Calculated properties

Compound & Symmetry & System & measured & Theory & Remark & Result \\
\hline
YNiSi2 & Cmcm & - & - & r2SCAN, harmonic & - & r2SCAN ratio of the top to the bottom of the first phonon gap (1 if gapless) 1.09; vibrational zero-point energy at the r²SCAN level 44.1 meV/atom; entropy of lattice vibrations at 298 K at the r2SCAN level 102.0 J/(mol K) \\
tetragonal Rh$_3$In & I4/mmm, No. 139 & at the lattice parameters of Pd$_3$In & - & PBEsol+DMFT & - & Sommerfeld coefficient 12.228 mJ/(mol K²) \\
monoclinic LaY$_2$Pd$_4$Ga$_2$ & C2/m, No. 12 & - & - & r2SCAN & - & ΔE$_{hull}$ 48 meV/atom; crystal binding energy relative to isolated atoms 4.68 eV atom⁻¹; N(E$_F$) 0.64 per eV per atom; bare electronic specific heat coefficient γ 13.50 mJ/(mol K²); density 7.81 g/cc \\
LaPt3Ga2 & P6/mmm & - & - & r2SCAN & - & ΔE$_{hull}$ 0.0 meV/atom; crystal binding energy relative to isolated atoms 5.45 eV atom⁻¹; N(E$_F$) 0.31 per eV per atom; bare electronic specific heat coefficient γ 4.32 mJ/(mol K²); density 13.06 g/cc; formation energy with SOC -0.988 eV atom⁻¹ \\
tetragonal sodium zinc antimonide (NaZnSb) & P4/nmm, No. 129 & - & - & r2SCAN & - & ΔE$_{hull}$ 9 meV/atom; crystal binding energy relative to isolated atoms 2.11 eV atom⁻¹; N(E$_F$) 0.08 per eV per atom; bare electronic specific heat coefficient γ 0.57 mJ/(mol K²); density 4.80 g/cc; formation energy with SOC -0.410 eV atom⁻¹ \\
monoclinic Y$_5$Au$_2$ & C2/c, No. 15 & - & - & r2SCAN & - & ΔE$_{hull}$ 29 meV/atom; crystal binding energy relative to isolated atoms 4.50 eV atom⁻¹; N(E$_F$) 0.83 per eV per atom; bare electronic specific heat coefficient γ 13.72 mJ/(mol K²); density 7.02 g/cc; formation energy with SOC -0.610 eV atom⁻¹ \\
rhombohedral Ti$_2$PTe$_2$ & R-3m, No. 166 & - & - & r2SCAN+rVV10 & - & ΔE$_{hull}$ 0.0 meV/atom; crystal binding energy relative to isolated atoms 4.72 eV atom⁻¹; N(E$_F$) 0.40 per eV per atom; bare electronic specific heat coefficient γ 4.70 mJ/(mol K²); density 5.73 g/cc; formation energy with SOC -1.041 eV atom⁻¹ \\
orthorhombic Ca$_2$Pd$_5$Sn$_3$ & Cmc2$_1$, No. 36 & - & - & r2SCAN & - & ΔE$_{hull}$ 50 meV/atom; crystal binding energy relative to isolated atoms 4.12 eV atom⁻¹; N(E$_F$) 0.37 per eV per atom; bare electronic specific heat coefficient γ 8.7 mJ/(mol K²); density 8.03 g/cc; formation energy with SOC -0.673 eV atom⁻¹ \\
monoclinic RhTeS$_2$ & C2/m, No. 12 & - & - & PBEsol+DMFT & - & Sommerfeld coefficient 2.856 mJ/(mol K²) \\
tetragonal Mg$_3$ZrAu$_4$ & P4/mmm, No. 123 & - & - & r2SCAN & - & ΔE$_{hull}$ 24 meV/atom; crystal binding energy relative to isolated atoms 3.67 eV atom⁻¹; N(E$_F$) 0.37 per eV per atom; bare electronic specific heat coefficient γ 6.96 mJ/(mol K²); density 10.93 g/cc; formation energy with SOC -0.616 eV atom⁻¹ \\
hcp Au & P63/mmc & - & Au (Fm-3m): linear thermal expansion coefficient = 14.2 10⁻⁶/K (annealed), standard entropy = 11.4 cal/(mol K) (298 K, third-law calorimetry); Au (fcc, Fm-3m): Grüneisen parameter = 3.03, heat capacity = 25.6 J/(mol K) (293 K) & PBEsol & - & frequency of the lowest Γ-point optical mode (negative values denote imaginary frequencies) 39.68 cm^-1; α$_V$/3 (300 K) 14.84 ppm/K; mode-averaged Grüneisen parameter at T = 300 K 3.194; C$_P$(T = 300 K) 25.78 J/(mol K); entropy at 298.15 K 48.28 J/(mol K) \\
cubic BaSrNiSbO$_6$ & F-43m, No. 216 & +2% biaxial strain parallel to (001) & - & PBEsol+DMFT & - & Sommerfeld coefficient 12.70 mJ/(mol K²) \\
orthorhombic IrCoNiAl$_3$ & Amm2, No. 38 & (010) facet, film 6.2 angstroms in thickness & - & PBEsol+DMFT & - & Sommerfeld coefficient 10.932 mJ/(mol K²) \\
rhombohedral Ru$_3$AlCo$_3$ & R3m, No. 160 & -3.6% strain applied along the [0001] axis & - & PBEsol+DMFT & not the ground state & Sommerfeld coefficient 58.856 mJ/(mol K²) \\
a-(In$_{0.69}$Ga$_{0.21}$Al$_{0.1}$)$_2$O$_3$ & - & - & - & r2SCAN+rVV10 & a learned potential made the glass & S$_{vib}$(300 K) 2.56 k_B per atom; zero-point energy (ZPE) 65.2 meV/atom \\
tetragonal BaFeP & P4/nmm, No. 129 & (100) facet, film 9.5 angstroms in thickness & - & PBEsol+DMFT & - & Sommerfeld coefficient 11.544 mJ/(mol K²) \\
trigonal Fe$_4$Co & P-3m1, No. 164 & (0001) facet, film 19.2 angstroms in thickness & - & PBEsol+DMFT & - & Sommerfeld coefficient 27.695 mJ/(mol K²) \\
tetragonal Ti$_2$CrIr & P4/mmm, No. 123 & - & - & PBEsol+DMFT & - & Sommerfeld coefficient 7.400 mJ/(mol K²) \\
FeNi2Pd6 & Fmmm & - & - & r2SCAN & - & ΔE$_{hull}$ 0.0 meV/atom; crystal binding energy relative to isolated atoms 4.39 eV atom⁻¹; N(E$_F$) 0.63 per eV per atom; bare electronic specific heat coefficient γ 13.41 mJ/(mol K²); density 10.88 g/cc \\
Mg6Co16Si7 & Fm-3m & - & - & r2SCAN & - & ΔE$_{hull}$ 6 meV/atom; crystal binding energy relative to isolated atoms 4.34 eV atom⁻¹; N(E$_F$) 0.62 per eV per atom; bare electronic specific heat coefficient γ 42.0 mJ/(mol K²); density 6.02 g/cc \\
orthorhombic Li$_2$NiO$_2$ & - & - & - & r2SCAN+U & - & constant-volume heat capacity at 50 K 5.5 J/(mol K); constant-volume heat capacity at 100 K 23.0 J/(mol K); constant-volume heat capacity at 200 K 64.0 J/(mol K); constant-volume heat capacity at 298 K 88.5 J/(mol K); constant-volume heat capacity at 600 K 113.5 J/(mol K); constant-volume heat capacity at 1000 K 120.5 J/(mol K) \\
Y2PdSi2 & C2/m & - & - & r2SCAN & - & ΔE$_{hull}$ 5 meV/atom; crystal binding energy relative to isolated atoms 5.32 eV atom⁻¹; N(E$_F$) 0.39 per eV per atom; bare electronic specific heat coefficient γ 4.60 mJ/(mol K²); density 5.66 g/cc \\
rhombohedral LaY$_2$Fe$_8$Ni & R3m, No. 160 & - & - & PBEsol+DMFT & - & Sommerfeld coefficient 278.9 mJ/(mol K²) \\
rhombohedral Ca$_3$Au$_4$Bi & R-3m, No. 166 & - & - & r2SCAN & - & ΔE$_{hull}$ 95 meV/atom; crystal binding energy relative to isolated atoms 3.51 eV atom⁻¹; N(E$_F$) 0.39 per eV per atom; bare electronic specific heat coefficient γ 7.36 mJ/(mol K²); density 9.85 g/cc; formation energy with SOC -0.711 eV atom⁻¹ \\